Simulation summary

| crystal | symmetry | system | functional | remark | result | measured |
|---|---|---|---|---|---|---|
| Im-3m W(100) on C2/c Ta2O5(111) | - | - | r2SCAN+rVV10 | this method failed a lab check: work of separation | work of separation per unit area 3.02 J m-2 | - |
| KPt2Se3 | R-3m | - | HSE06 + SOC | - | undoped electrical conductivity over relaxation time along the a axis at 900 K 0.0022 ×10¹⁸ per Ω m s; conductivity-to-relaxation-time ratio (undoped, c direction, 900 K) 0.0012 ×10¹⁸ per Ω m s | - |
| orthorhombic AlGaN2(010) [wurtzite (10-10)]/monoclinic NiWO4(010) | - | - | r2SCAN+rVV10 | - | work of separation per unit area 1.93 J m-2; shortest nearest-neighbour distance across the interface 1.98 Å; interface dipole potential 0.50 eV | - |
| CaPd2P | Pnma | - | r²SCAN | - | interband imaginary permittivity ε″ at 0.5 eV 30; interband imaginary permittivity ε″ at 0.75 eV 24; interband imaginary permittivity ε″ at 1 eV 18; interband imaginary permittivity ε″ at 1.25 eV 13; interband imaginary permittivity ε″ at 1.5 eV 12; interband imaginary permittivity ε″ at 2 eV 15 | - |
| La12Cu5Sn | Immm | - | r²SCAN | - | atomic volume 29.9 Å^3/atom | - |
| Y6C2OSe3 | C2/m | - | r²SCAN | - | Drude plasma frequency 3.42 eV; square root of the mean-square Fermi velocity 5.23 ×10⁵ m/s; interconnect figure of merit ρλ 22.9 ×10⁻¹⁶ Ω m²; ωp,min 2.73 eV; largest intraband plasma frequency 3.95 eV; best-axis ρλ 17.9 ×10⁻¹⁶ Ω m² | - |
| SbTaO4 | Pnc2 | - | r²SCAN | - | mass density 7.527 g cm⁻³; mean NN distance 1.933 Å; unit cell dimension a 5.392 Å; b-axis lattice constant 5.303 Å; c-axis length 5.659 Å; mean distance between the antimony site and the 6 closest atoms 2.299 Å | SbTaO4 (stibiotantalite, Pna21): density 7.53 g/cm³ |
| NiPd5Ag2 | P2/m | - | GGA-PBEsol | - | B0 179 GPa | - |
| Sc2HfNbO | P4/mmm | - | r²SCAN | - | density of states at the Fermi level with spin-orbit coupling 0.63 per eV per atom; SOC-corrected cohesive energy 5.81 eV atom⁻¹ | - |
| CaLaNS | R3m | electrons as charge carriers | r2SCAN + SOC | - | thermopower at 600 K for a doping level of 1e+18 cm⁻³ -652 μV K⁻¹; thermopower at 600 K for a doping level of 1e+19 cm⁻³ -454 μV K⁻¹; thermopower at 600 K for a doping level of 1e+20 cm⁻³ -260 μV K⁻¹; thermopower at 600 K for a doping level of 1e+21 cm⁻³ -96 μV K⁻¹ | - |
| W3Mo | Cmcm | - | r²SCAN | - | lightness (L*) 79; colour parameter a* -1; yellowness (b*) 2; CIE 1976 a,b chroma 2 | - |
| Bi2AlS4I | C2/m | - | r2SCAN+rVV10 | - | NN Al–S separation 2.37 Å; NN Bi–S separation 2.66 Å; NN Bi–I separation 3.37 Å | - |
| YHfCo4 | F-43m | - | r²SCAN | - | density of electronic states g(E) within roughly 0.4 eV on either side of the Fermi level 0.779 states/eV per atom; spin polarization ratio near the Fermi energy -35.37 %; highest spin magnetic moment among all atomic sites 1.293 μ_B | - |
| SrCa2AsN | P4/mmm | - | r²SCAN | - | frequency ω of the strongest infrared-active mode 327 cm-1; intensity of the strongest infrared line 2593 km/mol; sum of IR intensities 5220 km/mol; ωLO,max 443 cm-1 | - |
| MnC4H4O4·4H2O | P-1 | - | r2SCAN+U+rVV10 and HSE06 | - | ωLO,max 3523 cm-1 | - |
| GeSi8As7 | P2/m | - | r²SCAN | - | κL along the highest-κ direction at 300 K (r2SCAN, BTE) 52.17 W/m·K | - |